Simulation summary

* 2H β-gallium monoselenide: HSE06+D3 cell volume V 200.2 Å³, number of formula units Z 4
* HfTi4N4 (I4/m): r²SCAN+SOC cell volume V 197.1 Å³, number of atoms in the cell 18
* TiWCSi (R3m): DFT-r2SCAN cell volume V (hexagonal axes) 156.8 Å³, number of atoms in the cell 12
* BiZr2Y2Sb (Cmcm): DFT-r2SCAN cell volume V 623.5 Å³, number of atoms in the cell 24
* BaB6 (Pm-3m): PBE+D3(BJ) cell volume V 76.93 Å³, number of atoms in the cell 7
* Nb2TiSe6 (C2/m): r²SCAN+rVV10 cell volume V 396.2 Å³, number of atoms in the cell 18, volume per atom 22.01 Å³
* La2RuN3 (Immm): DFT-r2SCAN cell volume V (Z = 2) 186.4 Å³
* LiCuTeI6 (R3): r²SCAN+rVV10 cell volume V (hexagonal axes) 947.7 Å³, number of atoms in the cell 27, volume per atom 35.10 Å³